Computed values

[PBE+D3] AlGaIn2S6 [P-6m2]: cell volume V (10 atoms) = 211.7 Å³